First-principles data

- orthorhombic Au₂GeO₃ (space group Imm2, orthorhombic): MACE-MPA-0 (machine-learned potential) unit cell volume 191.1 Å³, number of formula units Z 2